DFT results

When Ba2Cd3Bi4 [Cmce] is calculated with r²SCAN+rVV10, the elastic constant C11 is 74.1 GPa, the elastic constant C12 is 24.7 GPa, the elastic constant C13 is 24.8 GPa, the elastic constant C22 is 69.6 GPa, the elastic constant C23 is 29.0 GPa and the elastic constant C33 is 71.8 GPa.
We ran r²SCAN+U on FeNbF6 [P-1] and found that its elastic constant C24 is 16.5 GPa, its elastic constant C25 is 1.1 GPa, its elastic constant C26 is -4.1 GPa, its elastic constant C34 is -0.3 GPa, its elastic constant C35 is -0.3 GPa and its elastic constant C36 is -1.4 GPa.
When ZrTiTe3 [P21/m] is calculated with r²SCAN+rVV10, the elastic constant C11 is 80.2 GPa, the elastic constant C12 is 24.1 GPa, the elastic constant C13 is 37.6 GPa, the elastic constant C22 is 90.9 GPa, the elastic constant C23 is 32.5 GPa and the elastic constant C33 is 86.6 GPa.
We ran r2SCAN on Zn3TeO6 [R3] and found that its elastic constant C15 is -6.1 GPa.
When C9H13FN6O3 [P-1] is calculated with r²SCAN+rVV10, the elastic constant C44 is 20.4 GPa, the elastic constant C55 is 7.1 GPa, the elastic constant C66 is 15.6 GPa, the elastic constant C14 is -2.9 GPa, the elastic constant C15 is -3.4 GPa and the elastic constant C16 is 12.3 GPa.
We ran r²SCAN+rVV10 on Sc6Sb5Te [C2/m] and found that its elastic constant C46 is 19.4 GPa.
We ran r2SCAN on Zr2Pd4Au3 [C2/m] and found that its elastic constant C44 is 81.3 GPa, its elastic constant C55 is 50.1 GPa, its elastic constant C66 is 80.0 GPa, its elastic constant C15 is 17.9 GPa, its elastic constant C25 is -0.5 GPa and its elastic constant C35 is -17.0 GPa.
When HfZr2As3 [Immm] is calculated with r2SCAN, the elastic constant C11 is 213 GPa, the elastic constant C12 is 38.7 GPa, the elastic constant C13 is 131 GPa, the elastic constant C22 is 310 GPa, the elastic constant C23 is 37.3 GPa and the elastic constant C33 is 214 GPa.